Computed values

Crystal	Space group	Case	Method	Result
film of rhombohedral GeSb₂Te₄(0001) on monoclinic SrSiO₃(101̄)	-	-	r2SCAN+rVV10	separation work 0.313 J/m²; d_min (film–substrate) 3.03 Å; interface dipole (ID) 0.0966 eV
ZnK₂Cs₂P₂	R3̄m, rhombohedral	ε_biax = -0.75% in the (112̄0) plane	WC	V/N 36.9 A^3/atom